orthorhombic Ca2Si (space group #62) was studied in HSE06 with spin–orbit coupling, where its Seebeck coefficient S of the undoped material at 600 K equals -183 μV/K and its Seebeck coefficient S of the undoped material at 900 K equals -165 μV/K.
P-type transport in orthorhombic SrLaScO4 (space group #36) was studied in HSE06 with spin–orbit coupling, where its S at carrier concentration 1e+18 cm⁻³ and T = 600 K equals 758 μV/K, its S at carrier concentration 1e+19 cm⁻³ and T = 600 K equals 560 μV/K, its S at carrier concentration 1e+20 cm⁻³ and T = 600 K equals 365 μV/K and its S at carrier concentration 1e+21 cm⁻³ and T = 600 K equals 187 μV/K.
Within r2SCAN+rVV10, triclinic C7H11O15S2Sc3 (space group #2) is found to have an energy spacing of the two uppermost valence bands of 0.00 eV.
Within HSE06 hybrid DFT, the (C_B + C_B) complex in h-BN (space group #194) is found to have an Eb (positive = bound) for (C_B–C_B)²⁺ formed from C_B⁺ + C_B⁺ of -1.48 eV, an Eb (positive = bound) for (C_B–C_B)⁺ formed from C_B⁰ + C_B⁺ of 0.07 eV, an Eb (positive = bound) for (C_B–C_B)⁰ formed from C_B⁰ + C_B⁰ of -0.09 eV and an Eb (positive = bound) for (C_B–C_B)⁻ formed from C_B⁻ + C_B⁰ of 0.05 eV.
Within r2SCAN meta-GGA, monoclinic Zn3TeO6 (space group #14) is found to have a mean Bader basin volume V_Bader of Zn of 9.2 Å³, a mean Bader basin volume V_Bader of Te of 8.4 Å³ and a mean Bader basin volume V_Bader of O of 11.6 Å³.
P63/mmc Tc(10-10) on Im-3m W(110) was studied in r2SCAN+rVV10, where its interfacial work of separation equals 5.80 J/m², its shortest distance across the interface equals 2.43 Å and its ΔΦ (Tc relative to W) equals -0.423 eV.
trigonal Bi4InTe7 (space group #164) was studied in r2SCAN+rVV10, where its bulk modulus equals 32 GPa.
Within DFT (PBEsol), K2ZnGeCl6 (space group R3) (remark: doubtful) is found to have an orientationally averaged effective hole mass (harmonic average) of 4.058 mₑ.
Within HSE06 hybrid DFT, Y vacancy in A-type Y2O3 (space group P-3m1) is found to have a (+/2+) defect level above the top of the valence band of 0.49 eV, a (+/2+) defect level below the bottom of the conduction band of 5.26 eV, a (−/+) defect level above the top of the valence band of 1.38 eV, a (−/+) defect level below the bottom of the conduction band of 4.37 eV, a (3−/−) defect level above the top of the valence band of 1.61 eV and a (3−/−) defect level below the bottom of the conduction band of 4.13 eV.
A neutral Cu vacancy in V3PdCu (space group I4mm) (25-atom cell) was studied in r2SCAN meta-GGA, where its density of states N(E) averaged over approximately EF ± 0.4 eV equals 0.897 states/eV per atom.
Within PET-OMAD-S (machine-learned potential), tetragonal ordered RbMg0.5Cd0.5As (space group #115) is found to have a bulk modulus of 25 GPa.
Within r2SCAN+rVV10, orthorhombic K2AgI3 (space group #62) is found to have a formation energy relative to the convex hull of 0.0 meV per atom, an atomisation energy per atom of 2.78 eV atom⁻¹, a D_calc of 4.14 g/cm3 and an energy of formation including the spin-orbit interaction of -1.207 eV atom⁻¹.
The random-alloy phase of ZrSe0.333S2.667 (space group #11) was studied in r2SCAN+rVV10, where its ΔEf equals -1.41 eV atom⁻¹.
Within r2SCAN meta-GGA, rhombohedral NdAl3(BO3)4 (space group #155) (at 300 K) is found to have a cubic anharmonicity of the forces at classical thermal amplitudes as a percentage of the harmonic term of 11, a percent of heat-carrying phonon scattering due to four-phonon processes of 7 and a percentage contribution of tunneling to thermal conductivity of 6.
monoclinic Rb2NpCl4F2 (space group #12) was studied in r2SCAN+U, where its electric field gradient Vzz at Rb equals 2.25 ×10²¹ V/m², its asymmetry parameter of the electric field gradient at Rb equals 0.87, its Rb quadrupolar coupling constant CQ (absolute value) equals 7.26 MHz, its highest zero-field quadrupole resonance frequency of the Rb nuclei equals 4.06 MHz, its electric field gradient Vzz at Cl equals 4.82 ×10²¹ V/m² and its asymmetry parameter of the electric field gradient at Cl equals 0.58.
Within r2SCAN meta-GGA, orthorhombic La2Pd5Zn4 (space group #69) is found to have a Re εr at 633 nm wavelength of -3.0 and an imaginary part of the dielectric constant at a wavelength of 633 nm of 13.
tetragonal Nb4VRu5 (space group #123) was studied in r2SCAN meta-GGA, where its Nb 4d electron count per atom (filled states) equals 4.1, its centre of gravity of the occupied Nb 4d states with respect to the Fermi energy equals -3.00 eV, its V 3d electron count per atom (filled states) equals 3.7, its centre of gravity of the occupied V 3d states with respect to the Fermi energy equals -2.91 eV, its Ru 4d electron count per atom (filled states) equals 7.3 and its centre of gravity of the occupied Ru 4d states with respect to the Fermi energy equals -3.14 eV.
Within r2SCAN+U, monoclinic KCeP4O12 (space group #4) is found to have a stiffness matrix element C44 of 26.9 GPa, a stiffness matrix element C55 of 47.5 GPa, a stiffness matrix element C66 of 37.8 GPa, a stiffness matrix element C15 of -6.2 GPa, a stiffness matrix element C25 of -9.4 GPa and a stiffness matrix element C35 of -0.5 GPa.
V_Cd in monoclinic CdPtGeO5 (space group #15) (in equilibrium with the phases into which the crystal would decompose) was studied in r2SCAN with HSE06 band edges (remark: further charges may be stable), where its defect formation energy at mid-gap equals 0.68 eV.
Within r2SCAN+rVV10, NiC8H12S4 (space group P-1) is found to have a ΔEf of -0.11 eV atom⁻¹.
monoclinic Ra5SrS6 (space group #12) was studied in r2SCAN+rVV10, where its electric field gradient Vzz at Sr equals -0.23 ×10²¹ V/m², its asymmetry parameter of the electric field gradient at Sr equals 0.68, its Sr quadrupolar coupling constant CQ (absolute value) equals 1.69 MHz and its highest zero-field quadrupole resonance frequency of the Sr nuclei equals 0.272 MHz.
orthorhombic CsNaPtBi2 (space group #63) was studied in r2SCAN+rVV10, where its me* equals 0.25 mₑ.
In the lab, ZrO2 (baddeleyite, P21/c) shows a shear modulus of 97 GPa. Within r2SCAN meta-GGA, anatase-type ZrO2 is found to have a shear modulus of 40 GPa.
Dy replacing In in ordered In0.5Ga1.5O3 (space group P-1) was studied in r2SCAN with HSE06 band edges (remark: 4f levels left out), where its (0/+) defect level above the top of the valence band equals 0.76 eV and its (0/+) defect level below the bottom of the conduction band equals 3.00 eV.
N_i in a-La18.18Si18.18O63.64 (at.%) was studied in HSE06 hybrid DFT (remark: this method missed its lab check; a learned potential made the glass), where its SD of vertical charge transition level from E_VBM across defect sites (q: +1 → 0) equals 0.37 eV, its SD of vertical charge transition level from E_VBM across defect sites (q: 0 → +1) equals 0.69 eV, its SD of vertical charge transition level from E_VBM across defect sites (q: 0 → -1) equals 0.45 eV, its SD of vertical charge transition level from E_VBM across defect sites (q: -1 → 0) equals 0.49 eV, its SD of vertical charge transition level from E_VBM across defect sites (q: -2 → -1) equals 0.44 eV and its SD of vertical charge transition level from E_VBM across defect sites (q: -2 → -3) equals 0.65 eV.
Within r2SCAN+rVV10, C6H8MnN8O4 (space group Pnnm) is found to have an electron effective mass me* along the a direction of 10 mₑ.
tetragonal Ag2MgF4 (space group #139) was studied in r2SCAN meta-GGA, where its energy spacing of the two uppermost valence bands equals 0.03 eV.
Within r2SCAN meta-GGA, CsRb2Au3Bi2 (space group R-3m) is found to have an a-axis length of 6.630 Å, a c-axis lattice parameter of 22.39 Å, a D_calc of 7.674 g/cm3 and a mean nearest-neighbor separation of 3.122 Å.
SnSiGe2 (space group P3m1) was studied in HSEsol, where its density of states N(E) averaged over approximately EF ± 0.4 eV equals 0.141 states/eV per atom.
Within HSE06 hybrid DFT, a (01-12) slab of beta-Ca3N2 (Ca-terminated, with N beneath, from the bulk band edges) is found to have a conduction band minimum below the vacuum level of 1.69 eV.
Within r2SCAN+rVV10 shifted to the HSE06 gap, triclinic KAg2NbBr8 (space group #2) is found to have a n(589 nm) at 13° from c of 2.19, a refractive index for 589 nm light polarised at an angle of 50° to the a-axis of 2.31 and a refractive index for 589 nm light polarised at an angle of 41° to the a-axis of 2.89.
When LiCl (Fm-3m) is measured, the bulk modulus is 31.68 GPa (NaCl structure, 298 K, from single-crystal elastic constants). Within r2SCAN+rVV10, rock-salt LiCl (space group #225) is found to have a bulk modulus of 37 GPa.